Calculated properties

PBEsol predicts that In2GaAl2Sb5 (I-4m2) has a unit-cell volume (20 atoms) of 622.3 Å³ and a volume per atom of 31.12 Å³. PBE gives InGa5N6 (Cm, #8) a unit cell volume of 298.6 Å³, a number of formula units Z of 2 and a volume per atom of 12.44 Å³. LDA gives Ru6PtPd (Fm-3m, #225) a unit-cell volume (Z = 4) of 426.6 Å³. GFN1-xTB (tight binding) gives SnSi2Ge3 (I-4m2, #119) a unit cell volume (Z = 2) of 294.4 Å³. r2SCAN predicts that AgCuAl2 (P3m1) has a cell volume of 60.33 Å³ and a number of formula units Z of 1. r2SCAN gives Ca3Al8MoO16 (P1, #1) a cell volume of 290.9 Å³ and a number of formula units Z of 1. HSEsol gives MgBeTe2 (I-42d, #122) a conventional cell volume of 431.2 Å³ and a number of atoms in the cell of 16. PBEsol gives ZrTiSe4 (P-4m2, #115) a volume of the unit cell of 131.9 Å³ and a number of formula units Z of 1. r²SCAN+rVV10 predicts that Ba2MnHfSe5 (Cmc21, #36) has a unit cell volume (Z = 4) of 1007 Å³. r2SCAN predicts that ordered Cs0.5K0.5TaS3 (P1, #1) has a unit cell volume (10 atoms) of 293.8 Å³. r2SCAN gives HgBr3 (C2, #5) (remark: doubtful: it relaxed to a cell whose proportions differ from the given one's by over 8%) a cell volume of 559.9 Å³ and a number of atoms in the cell of 16. LDA gives HfTiSi2 (P21/m) a volume of the conventional unit cell of 123.0 Å³ and a number of formula units Z of 2. r²SCAN+rVV10 gives RbBaSbSe4 (P21/m, #11) a volume of the unit cell of 483.4 Å³ and a number of atoms in the cell of 14. HSEsol gives alpha-lithium zinc phosphate a conventional cell volume of 2648 Å³, a number of atoms in the cell of 224 and a volume per atom of 11.82 Å³. PBE+U predicts that Ni3PO4F3 (R3, #146) has a volume of the conventional unit cell (hexagonal axes) of 489.7 Å³, a number of formula units Z of 3 and a volume per atom of 14.84 Å³. HSE06 gives AgZnSeH (R-3m) a unit-cell volume (hexagonal axes) of 414.9 Å³ and a number of formula units Z of 6.